First-principles data

Lu2O2S in P-3m1 | MACE-MPA-0 (machine-learned potential) | unit cell volume (5 atoms) 76.50 Å³ | volume per atom 15.30 Å³
MoSn3S2Se6 in P3m1 | rev-vdW-DF2 | unit cell volume (Z = 1) 287.7 Å³